Computed values

Task: estimate the r2SCAN result for NbNi$_{9}$As$_{2}$ (niobium nickel arsenide) (space group P4/mmm).
Answer: ε$_{2}$ at 0.5 eV excluding the intraband (Drude) term 56, ε$_{2}$ at 0.75 eV excluding the intraband (Drude) term 43, ε$_{2}$ at 1 eV excluding the intraband (Drude) term 41, ε$_{2}$ at 1.25 eV excluding the intraband (Drude) term 53, ε$_{2}$ at 1.5 eV excluding the intraband (Drude) term 50 and ε$_{2}$ at 2 eV excluding the intraband (Drude) term 26

Task: estimate the r2SCAN result for BaBi2Al4O12 (space group I4/m).
Answer: Bader partial charge averaged over Ba sites 1.69 e, Bader partial charge averaged over Bi sites 2.63 e, Bader partial charge averaged over Al sites 2.59 e and Bader partial charge averaged over O sites -1.44 e

Task: estimate the r2SCAN result for FeNi$_{15}$Ge$_{4}$ (iron nickel germanide) (space group P4/mmm).
Answer: E$_{f}$ -0.21 eV/atom

Task: estimate the r2SCAN result for Pt$_{6}$AlGe (platinum aluminum germanide) (space group P4/mmm).
Answer: calculated E$_{gap}$ with SO coupling 0.00 eV

Q: What does r2SCAN give for TaVIrPt intermetallic (space group Pmmm)?
A: The V quadrupolar coupling magnitude is 0.526 MHz and the frequency of the uppermost V NQR line is 0.109 MHz.

Task: estimate the r2SCAN result for YGeSe (space group P4/nmm).
Answer: bulk modulus B 77 GPa

Task: estimate the r2SCAN result for Zr$_{3}$TaPd$_{12}$ intermetallic (space group P4/mmm).
Answer: number of electrons in occupied 4d states per Zr atom 2.8, centre of gravity of the occupied Zr 4d states with respect to the Fermi energy -4.12 eV, number of electrons in occupied 5d states per Ta atom 3.7, centre of gravity of the occupied Ta 5d states with respect to the Fermi energy -3.80 eV, number of electrons in occupied 4d states per Pd atom 9.2 and centre of gravity of the occupied Pd 4d states with respect to the Fermi energy -4.28 eV

Task: estimate the r2SCAN result for La3Ga5GeO14 (space group P321).
Answer: convex hull distance ΔE$_{hull}$ 0.0 meV per atom, crystal binding energy relative to isolated atoms 5.67 eV/atom and mass per unit volume 5.93 g/cc

Task: estimate the PBEsol result for InGa$_{2}$Sb$_{3}$ (indium gallium antimonide) (space group Imm2).
Answer: θ$_{D}$ from elastic constants 229.9 K

Q: What does r2SCAN+U shifted to the HSE06 gap give for Ni(NO3)2 (space group Pmn21)?
A: The threshold energy for direct absorption of 1 per micrometer is 4.71 eV, the calculated absorption onset energy minus bandgap is 0.08 eV, the threshold energy for direct absorption of 10 per micrometer is 5.50 eV, the direct absorption coefficient at 589 nm is 0.00 per μm and the theoretical maximum power conversion efficiency of a 0.5 μm thick solar cell from direct absorption is 0.0 %.

Task: estimate the r2SCAN result for NiP (nickel phosphide) (space group Pbca).
Answer: ρλ along the worst axis 29.2 ×10⁻¹⁶ Ω m²

Task: estimate the r2SCAN result for Y$_{6}$WO$_{12}$ (yttrium tungsten oxide) (space group R$\bar{3}$).
Answer: calculated minimum direct energy gap 3.511 eV

Q: What does r2SCAN give for RbKUO4 (space group I4mm)?
A: The E$_{f}$ is -2.84 eV/atom.

Task: estimate the SG4 result for Ba3Nb2TiO9 (space group P-3m1).
Answer: volume 13.2 Å³/atom

Task: estimate the HSE06 result for the chalcopyrite magnesium germanium arsenide (100)/cubic aluminum arsenide (100) interface, fit 2 (remark: not checked against measurements).
Answer: valence band offset E$_{v}$(film) − E$_{v}$(substrate) 0.17 eV and conduction band offset E$_{c}$(film) − E$_{c}$(substrate) -0.28 eV

Q: What does HSE06 give for Li on Al's site next to Y on Al's site in wurtzite AlN (space group P63mc) (remark: the host may rearrange around Li_Al–Y_Al(+2); shallow levels aren't counted)?
A: The highest stable charge state q$_{max}$ is 2 e.